Task: estimate the r²SCAN result for Ti₂RhPd [P4/mmm].
Answer: bandwidth of hyperbolic dispersion 0.00 eV and average interband contribution to Im(ε) in the 800–2500 nm range 36

Q: What does r²SCAN give for Sc₃Rh₄Cu [R3̄m]?
A: The bandwidth of hyperbolic dispersion is 0.00 eV and the average interband contribution to Im(ε) in the 800–2500 nm range is 38.

Q: What does r²SCAN give for Zn3Ga2Al2 [P-1]?
A: The bandwidth of hyperbolic dispersion is 0.00 eV and the average interband contribution to Im(ε) in the 800–2500 nm range is 74.

Task: estimate the r²SCAN result for Co2Ni4Cu [R-3m].
Answer: bandwidth of hyperbolic dispersion 0.00 eV and average interband contribution to Im(ε) in the 800–2500 nm range 37

Q: What does r²SCAN give for Hf₂Ni₂Cu [Immm]?
A: The bandwidth of hyperbolic dispersion is 0.00 eV and the average interband contribution to Im(ε) in the 800–2500 nm range is 37.

Q: What does r²SCAN give for Rh₃Zn₇ [C2/m]?
A: The bandwidth of hyperbolic dispersion is 0.00 eV and the average interband contribution to Im(ε) in the 800–2500 nm range is 31.

Q: What does r²SCAN give for HfNi₃Zn₉ [C2/m]?
A: The bandwidth of hyperbolic dispersion is 0.00 eV and the average interband contribution to Im(ε) in the 800–2500 nm range is 56.

Q: What does r²SCAN give for Ti3Ni12Si [P4/mmm]?
A: The bandwidth of hyperbolic dispersion is 0.00 eV and the average interband contribution to Im(ε) in the 800–2500 nm range is 44.